orthorhombic AsNb5Sb5Ta (Imm2) by PBEsol → conventional cell volume 483.2 Å³, number of atoms in the cell 24
monoclinic GeN2OSi (Cc) by PBEsol → cell volume V 260.2 Å³, number of atoms in the cell 20
monoclinic I4InLi2Na (P2/m) by PET-MAD-S 1.6 (machine-learned potential) → volume of the conventional unit cell 256.3 Å³, number of formula units Z 1
orthorhombic CGe2Si5Sn2 (Imm2) by PBEsol → unit cell volume (20 atoms) 415.7 Å³
Mn2CoPd (P4/mmm) by r2SCAN → conventional cell volume (4 atoms) 53.65 Å³
orthorhombic CrMo6V (Cmmm) by vdW-DF2 → volume of the unit cell (Z = 2) 255.1 Å³
YScIn4N6 (Cm) by r2SCAN → cell volume (24 atoms) 379.6 Å³, volume per atom 15.82 Å³
olivine FeLiO4P by r2SCAN+U → cell volume V 290.6 Å³, number of formula units Z 4
orthorhombic PtRhSnZn (Pmmm) by MS0 → unit cell volume (4 atoms) 60.86 Å³
Zr2Ag (I4/mmm) by r2SCAN0 → cell volume V 127.9 Å³, number of atoms in the cell 6
AsCNb2 MAX phase by HSEsol → volume of the unit cell (Z = 2) 110.9 Å³, volume per atom 13.86 Å³
tetragonal EuRu8Zn3 (I4_1/amd) by PBE+U → cell volume 757.4 Å³, number of formula units Z 4, volume per atom 15.78 Å³